First-principles data

Formula & Symmetry & Method & Remark & Result \\
\hline
Cs4RuO4 & I4/m & HSE06 & not the ground state & volume of the unit cell (18 atoms) 453.2 Å³ \\
C$_2$NbTa & R$\bar{3}$m, No. 166 & r²SCAN & - & volume of the unit cell (hexagonal axes) 134.2 Å³; number of formula units Z 3; volume per atom 11.18 Å³ \\
GeLaNiSn$_2$ & I4mm, No. 107 & GGA-PBEsol & - & volume of the unit cell 215.9 Å³; number of formula units Z 2 \\
B2 RuSc & Pm$\bar{3}$m, No. 221 & r²SCAN & - & volume of the unit cell (2 atoms) 32.77 Å³ \\
Fe$_3$GdSi$_2$ & P6/mmm, No. 191 & r²SCAN & - & volume of the unit cell (Z = 1) 87.12 Å³ \\
Cs$_2$GeCl$_6$ (cesium hexachlorogermanate) & Fm$\bar{3}$m, No. 225 & GGA-PBE & - & volume of the unit cell (Z = 4) 1185 Å³ \\
InRh$_2$Ta & I4/mmm, No. 139 & r²SCAN & - & volume of the unit cell 127.7 Å³; number of atoms in the cell 8 \\
In2AsSb & R3m & GGA-PBEsol & - & volume of the unit cell (hexagonal axes) 753.6 Å³; number of formula units Z 6 \\
WF$_3$ (tungsten trifluoride) & R$\bar{3}$c, No. 167 & r²SCAN+U+rVV10 & - & volume of the unit cell (hexagonal axes) 327.4 Å³; number of atoms in the cell 24 \\
B$_4$VW & Pmmm, No. 47 & r²SCAN & - & volume of the unit cell 49.65 Å³; number of formula units Z 1; volume per atom 8.275 Å³ \\
monoclinic arsenic tritelluride & - & SevenNet-l3i5+D3(BJ) (machine-learned potential) & - & volume of the unit cell (Z = 4) 549.5 Å³; volume per atom 27.47 Å³ \\
NbC (niobium monocarbide) & P6$_3$/mmc, No. 194 & r²SCAN & - & volume of the unit cell (Z = 2) 44.88 Å³ \\